Simulation summary

CaIr2B2 [Fddd]; r2SCAN meta-GGA; calculated density: 10.12 g/cm^3; E_compound − E_competing phases: -99 meV/atom; crystal binding energy relative to isolated atoms: 6.52 eV/atom; total DOS at the Fermi energy: 0.14 per eV per atom
Tl2MnSiSe4 [I-42m]; r2SCAN meta-GGA; calculated density: 6.26 g/cm^3; E_compound − E_competing phases: 5 meV/atom; crystal binding energy relative to isolated atoms: 3.43 eV/atom
lithium metagermanate [P21/c]; r2SCAN meta-GGA; calculated density: 3.48 g/cm^3; crystal binding energy relative to isolated atoms: 4.71 eV/atom; vs expt.: Li2GeO3 (Cmc21): density 3.49 g/cm³ (single crystal)
NbBr4F [I4/m]; r²SCAN+rVV10; calculated density: 4.28 g/cm^3; E_compound − E_competing phases: 34 meV/atom; crystal binding energy relative to isolated atoms: 3.71 eV/atom
Nb2MoSi2 [C2/m]; r2SCAN meta-GGA; calculated density: 7.11 g/cm^3; E_compound − E_competing phases: 204 meV/atom; crystal binding energy relative to isolated atoms: 5.98 eV/atom; total DOS at the Fermi energy: 0.69 per eV per atom
TiCu [Pmma]; DFT (PBEsol); calculated density: 6.769 g/cm^3; mean nearest-neighbour distance: 2.607 Å; unit-cell edge length a: 4.381 Å; length of lattice vector b: 2.647 Å; cell parameter along the c axis: 4.714 Å; average nearest-neighbor distance at the 12-coordinate Ti site: 2.697 Å; vs expt.: TiCu (amorphous): density 6.25 g/cm³
CaMg2Cu3As3 [Amm2]; HSE06 hybrid DFT; calculated density: 5.40 g/cm^3; E_compound − E_competing phases: 37 meV/atom
rock-salt manganese(II) oxide [Fm-3m]; r²SCAN+U; calculated density: 5.38 g/cm^3; E_compound − E_competing phases: -62 meV/atom; vs expt.: density 5.36 g/cm³ (manganosite)
AcPtGa [P-62m]; r2SCAN meta-GGA; calculated density: 11.55 g/cm^3; E_compound − E_competing phases: 39 meV/atom; crystal binding energy relative to isolated atoms: 5.04 eV/atom; total DOS at the Fermi energy: 0.55 per eV per atom
beta-germanium nitride; DFT (PBEsol); calculated density: 5.25 g/cm^3; vs expt.: Ge3N4 (hexagonal): density 5.25 g/cm³ (powder, 298 K)
Sr2FeInO5 [Ima2]; BEEF-vdW; calculated density: 5.13 g/cm^3
LiV2Cl5 [C2221]; r²SCAN+U+rVV10; calculated density: 2.91 g/cm^3